Calculated properties

## TaNb5C4 (C2/m), dilute Si solute
r2SCAN meta-GGA results
heat of solution of Si on C's site: 2.01 eV
heat of solution of Si on C's site at saturation: 3.49 eV
change of volume by one atom of Si on C's site: 10.8 Å³